Calculated properties

ErCr2Si2 (I4/mmm, tetragonal) | DFT-r2SCAN | bulk modulus: 104 GPa